DFT results

At the r²SCAN level, silver metatitanate [#15] (remark: has imaginary modes) shows a most negative vibrational frequency of the lattice of -23 cm^-1 and a maximum phonon wavenumber of 738 cm^-1.